* CaTi2WO8 (C2/m): r²SCAN volume 12 Å³ per atom
* Ba5Bi3O (Pnma): r2SCAN+rVV10 volume 40 Å³ per atom
* Mg$_{16}$AgAl$_{12}$ (Cm): r²SCAN volume 19 Å³ per atom
* Hf3ScAs2 (P-4m2): r²SCAN volume 19 Å³ per atom